manganese aluminum germanide (space group Amm2) / r2SCAN meta-GGA / main component V_zz of the EFG tensor at Mn -5.80 ×10²¹ V/m² / electric field gradient asymmetry η at the manganese nucleus 0.06 / size of the Mn NMR quadrupolar coupling C_Q 46.2 MHz / highest-frequency Mn NQR line 13.9 MHz
Sc6P2SeS3 (space group C2/m) / r2SCAN meta-GGA / main component V_zz of the EFG tensor at P 0.19 ×10²¹ V/m² / electric field gradient asymmetry η at the phosphorus nucleus 0.41 / main component V_zz of the EFG tensor at Se 1.00 ×10²¹ V/m² / electric field gradient asymmetry η at the selenium nucleus 0.70